Calculated properties

Compound & Space group & Functional & R at λ = 450 nm [%] & R at λ = 550 nm [%] & R at λ = 633 nm [%] & R at λ = 650 nm [%] \\
\hline
monoclinic Li3ZnGa & P21/m & DFT-r2SCAN & 42 & 43 & 45 & 48 \\
cubic CuS2 & Pa-3 & DFT-r2SCAN & 26 & 12 & 8 & 16 \\
cubic V6AuSb & Pm-3 & DFT-r2SCAN & 57 & 59 & 57 & 57 \\
Gd5Si4 & Pnma & DFT-r2SCAN & 45 & 46 & 45 & 45 \\
tetragonal La3W2N6 & I4/mmm & DFT-r2SCAN & 29 & 21 & 16 & 15 \\
tetragonal ordered Zr0.5Ti1.5Ru & P4/mmm & DFT-r2SCAN & 58 & 56 & 59 & 59 \\
hexagonal Y3ZnGa3Ge2 & P-62m & DFT-r2SCAN & 59 & 55 & 54 & 54 \\
cubic TbP & Fm-3m & DFT-r2SCAN & 33 & 34 & 36 & 36 \\
La5IrAu2 & Pbam & DFT-r2SCAN & 41 & 61 & 62 & 63 \\
hexagonal Ca2Ni3Ge & P63/mmc & DFT-r2SCAN & 50 & 50 & 59 & 61 \\
tetragonal Ru2ZrAl & P4/mmm & DFT-r2SCAN & 52 & 46 & 46 & 45 \\
tetragonal ScHf2Pt9 & P4/mmm & DFT-r2SCAN & 59 & 54 & 60 & 59 \\
Ag4Au3In & Immm & DFT-r2SCAN & 61 & 79 & 87 & 89 \\
hexagonal HfNi3Ga2 & P63/mmc & DFT-r2SCAN & 45 & 49 & 50 & 50 \\
Fe3Ni2 & R-3m & DFT-r2SCAN & 56 & 58 & 60 & 61 \\
orthorhombic Ti6RhC4 & Cmcm & DFT-r2SCAN & 48 & 48 & 47 & 47 \\
tetragonal HfTi2Ni & P4/mmm & DFT-r2SCAN & 47 & 54 & 62 & 63 \\
Pa2AsN2 & P-3m1 & DFT-r2SCAN & 42 & 45 & 43 & 42 \\
monoclinic Sc2RhSi2 & C2/m & DFT-r2SCAN & 45 & 47 & 48 & 48 \\
tetragonal Pa2Pt4BeSi3 & P-4m2 & DFT-r2SCAN & 41 & 54 & 58 & 56 \\
CeRu3B2 & P6/mmm & DFT-r2SCAN & 49 & 57 & 54 & 54 \\
monoclinic Y8P4Se3 & C2/m & DFT-r2SCAN & 24 & 21 & 22 & 26 \\
Sc4Pd2AuIn & R-3m & DFT-r2SCAN & 32 & 37 & 41 & 41 \\
monoclinic Ca5Au5Zn2 & C2/m & DFT-r2SCAN & 55 & 58 & 64 & 66 \\
tetragonal Ca2Ag3InAl4 & P-4m2 & DFT-r2SCAN & 48 & 57 & 57 & 57 \\
tetragonal Mg2RhPt3Si4 & P-4m2 & DFT-r2SCAN & 54 & 53 & 56 & 58 \\
hexagonal LuCo3B2 & P6/mmm & DFT-r2SCAN & 45 & 49 & 57 & 58 \\
orthorhombic TaNb14W & Cmmm & DFT-r2SCAN & 57 & 54 & 55 & 55 \\
hexagonal Hf5Ga3B & P63/mcm & DFT-r2SCAN & 50 & 50 & 54 & 54 \\
orthorhombic TiAlGe & Cmcm & DFT-r2SCAN & 51 & 54 & 53 & 53 \\
Ba2Au2Ge & C2/m & DFT-r2SCAN & 36 & 49 & 52 & 52 \\
cubic Ho4PdGa12 & Im-3m & DFT-r2SCAN & 65 & 61 & 62 & 62 \\